Calculated properties

[optB88-vdW] BaMn3As3 (P63/m), (0001) surface, 10.2 Å film: density of electronic states g(E) within roughly 0.2 eV on either side of the Fermi level = 0.687 states/eV per atom, spin polarization near E_F = 43.15 %, largest single-site spin moment (m_max) = 0.722 μB
[r2SCAN+rVV10] Au(111) deposited on Si-terminated CoSi(111): work of separation (WoS) = 2.73 J/m2, W_ad (capped at 2γ_metal) = 2.45 J/m2, Young's contact angle = 0 deg, interface spacing = 1.40 angstrom
[r2SCAN+rVV10 shifted to the HSE06 gap] orthorhombic MnFr2Po2 (Ibam): refractive index n (λ → ∞) = 2.31, high-frequency dielectric constant = 5.32, n at 589 nm = 2.60, long-wavelength birefringence = 0.133, birefringence Δn at 589 nm = 0.179, photon energy at which the direct absorption coefficient reaches 1 μm⁻¹ = 2.23 eV
[r2SCAN+rVV10] tetragonal AuPdRb5O2 (P4/mmm): bare plasma frequency ω_pl = 0.71 eV, r.m.s. Fermi speed = 1.25 ×10⁵ m/s, λ × ρ_0 = 155 ×10⁻¹⁶ Ω m², minimum unscreened plasma frequency = 0.36 eV, max. plasma freq. = 0.83 eV, ρ_0λ along the best axis = 125 ×10⁻¹⁶ Ω m²
[hybrid DFT (HSE06)] Se in place of Ge or Si at the interface of Si0.5Ge0.5 on Ge(001), 1.55×10¹⁴ per cm² (remark: the alloy is an ordered stand-in): ΔE vs. main interface site (Ge site, Ge interior) = 0.18 eV, energy with respect to the main interfacial site when replacing germanium in the first atomic layer of Si0.5Ge0.5 = 0.00 eV, energy change on moving the impurity from the main interface site to the Ge site in the second atomic layer of Si0.5Ge0.5 = 0.00 eV, E(Ge site, bulk Si0.5Ge0.5) − E(main interface site) = -0.04 eV
[r2SCAN+DMFT at 600 K with a fixed double counting] tetragonal CoMnYSi2 (I-4m2), double counting: fixed, kelvin: 600: minimum of the magnetic-ion character at the VBM and at the CBM (DMFT, 0 if gapless or if the gap is set by a wide band) = 0.00 %
[DFT (r2SCAN)] monoclinic Mo8W2Ta (C2/m): volume per atom = 15.9 Å³/atom
[r2SCAN+rVV10] monoclinic InBr3 (C2/m), 300 K: ω at 50% κ_ph accumulation (100 nm grains) = 34 cm^-1, ω at 90% κ_ph accumulation (100 nm grains) = 84 cm^-1
[DFT (r2SCAN)] orthorhombic IrY2La (Pnma): La magnetic moment = 0.04 μB
[BLYP] monoclinic NiPtGeSi (Pm): density of electronic states g(E) within roughly 0.2 eV on either side of the Fermi level = 0.321 states/eV per atom
[SG4] AgAlSiO4 (I-4): volume per atom = 13.3 Å³/atom
[hybrid DFT (HSE06)] tetragonal Ga4InCu3Ca2 (P-4m2), Pb atom occupying an In lattice site (Pb_In), 1/4 substitution: substitution energy = 0.41 eV
[r2SCAN+SOC] Ba2SrSc (P4mm): density of electronic states g(E) within roughly 0.2 eV on either side of the Fermi level = 1.455 states/eV per atom, average v_F = 1.952 10⁵ m/s
[DFT (r2SCAN)] rhombohedral ordered In0.2Ga0.4Al0.4P (R3m): volume per atom = 21.4 Å³/atom
[r2SCAN+U] trigonal VAlGaF6 (P312): electric field gradient V_zz at Ga = -1.11 ×10²¹ V/m², Ga-site field-gradient asymmetry parameter = 0.00, magnitude of C_Q(Ga) = 4.58 MHz, frequency of the uppermost Ga NQR line = 2.29 MHz, electric field gradient V_zz at Al = 0.34 ×10²¹ V/m², Al-site field-gradient asymmetry parameter = 0.00
[DFT (r2SCAN)] trigonal SnPt3K2Se6 (P-3m1): crystal density = 6.37 g/cm³, energy above the convex hull of competing phases = -10 meV atom⁻¹, E_coh per atom = 3.88 eV atom⁻¹